We ran r2SCAN+SOC on SnPbPd2Sc2Li2 in P-4m2, no. 115 and found that its VB spin splitting is 6 meV, its spin-splitting energy ΔE (CB) is 10 meV and its spin-splitting parameter α of the conduction band is 0.24 eV Å.
When Li4As2O7 in P-1 is calculated with r2SCAN+SOC, the VB spin splitting is 0.00 meV, the valence-band linear Rashba/Dresselhaus spin-splitting coefficient is 0.00 eV Å, the spin-splitting energy ΔE (CB) is 0.00 meV and the spin-splitting parameter α of the conduction band is 0.00 eV Å.
When C9H11FN6O2 in P-1, no. 2 is calculated with r2SCAN+SOC, the VB spin splitting is 0.00 meV, the valence-band linear Rashba/Dresselhaus spin-splitting coefficient is 0.00 eV Å, the spin-splitting energy ΔE (CB) is 0.00 meV and the spin-splitting parameter α of the conduction band is 0.00 eV Å.
We ran r2SCAN+SOC on K4H2S in I41/amd, no. 141 and found that its VB spin splitting is 0.00 meV, its valence-band linear Rashba/Dresselhaus spin-splitting coefficient is 0.00 eV Å, its spin-splitting energy ΔE (CB) is 0.00 meV and its spin-splitting parameter α of the conduction band is 0.00 eV Å.
When Pa2Ag2BaO7 in Immm, no. 71 is calculated with r2SCAN+SOC, the VB spin splitting is 0.00 meV, the valence-band linear Rashba/Dresselhaus spin-splitting coefficient is 0.00 eV Å, the spin-splitting energy ΔE (CB) is 0.00 meV and the spin-splitting parameter α of the conduction band is 0.00 eV Å.
We ran r2SCAN+SOC on Pd(NO3)2 in P21/c and found that its VB spin splitting is 0.00 meV, its valence-band linear Rashba/Dresselhaus spin-splitting coefficient is 0.00 eV Å, its spin-splitting energy ΔE (CB) is 0.00 meV and its spin-splitting parameter α of the conduction band is 0.00 eV Å.
When B2H6 in P21/c is calculated with r2SCAN+SOC, the VB spin splitting is 0.00 meV, the valence-band linear Rashba/Dresselhaus spin-splitting coefficient is 0.00 eV Å, the spin-splitting energy ΔE (CB) is 0.00 meV and the spin-splitting parameter α of the conduction band is 0.00 eV Å.
We ran r2SCAN+SOC on Cd2GeI6 in R-3m, no. 166 and found that its VB spin splitting is 0.00 meV, its valence-band linear Rashba/Dresselhaus spin-splitting coefficient is 0.00 eV Å, its spin-splitting energy ΔE (CB) is 0.00 meV and its spin-splitting parameter α of the conduction band is 0.00 eV Å.